Calculated properties

Q: What does r²SCAN give for RbCo2Se3 (Cmcm, orthorhombic)?
A: The average Bader charge of Rb is 0.84 e, the average Bader charge of Co is 0.65 e and the average Bader charge of Se is -0.71 e.